First-principles data

crystal	symmetry	theory	result	experiment
NbZr	P4/nmm, no. 129	r2SCAN	energy above hull 55 meV/atom; cohesive energy 6.01 eV/atom; states at Fermi level 1.38 per eV per atom; unenhanced Sommerfeld coefficient 6.52 mJ/(mol K²); density 7.43 g/cm³	Nb0.5Zr0.5 (alloy, Im-3m): Sommerfeld coefficient 8.5 mJ/(mol K²) (polycrystal, arc-melted, annealed at 1000 C)
PtRh₂ScB	P4/mmm, no. 123	r2SCAN	energy above hull 22 meV/atom; cohesive energy 6.21 eV/atom; states at Fermi level 0.04 per eV per atom; unenhanced Sommerfeld coefficient 0.45 mJ/(mol K²); density 10.8 g/cm³; formation energy with spin-orbit coupling -0.841 eV/atom	-
Ba5RhAu2	Pbam	r2SCAN	energy above hull 0.0 meV/atom; cohesive energy 3.32 eV/atom; states at Fermi level 0.71 per eV per atom; unenhanced Sommerfeld coefficient 13.44 mJ/(mol K²); density 6.59 g/cm³; formation energy with spin-orbit coupling -0.509 eV/atom	-
AgCN₄H₄	P-1, no. 2	r2SCAN+rVV10	vibrational entropy (50 K) 23 J/(mol K); vibrational entropy (100 K) 58 J/(mol K); vibrational entropy (200 K) 114 J/(mol K); vibrational entropy (298 K) 156 J/(mol K); vibrational entropy (600 K) 254 J/(mol K); vibrational entropy (1000 K) 346 J/(mol K)	-
Co2Ni4Pt3	C2/m	PBEsol+DMFT	electronic heat capacity coefficient γ 248.13 mJ/(mol K²)	-
MoZrCa₂O₆	P2₁/c, no. 14	r2SCAN+U	vibrational entropy (50 K) 8 J/(mol K); vibrational entropy (100 K) 42 J/(mol K); vibrational entropy (200 K) 126 J/(mol K); vibrational entropy (298 K) 198 J/(mol K); vibrational entropy (600 K) 351 J/(mol K); vibrational entropy (1000 K) 473 J/(mol K)	-
Lu2Au	Pnma	r2SCAN	energy above hull 0.0 meV/atom; cohesive energy 4.74 eV/atom; states at Fermi level 0.53 per eV per atom; unenhanced Sommerfeld coefficient 3.75 mJ/(mol K²); density 12.51 g/cm³; formation energy with spin-orbit coupling -0.752 eV/atom	-
Al₃NiTi₂	P6₃/mmc, no. 194	PBEsol+DMFT	electronic heat capacity coefficient γ 23.856 mJ/(mol K²)	-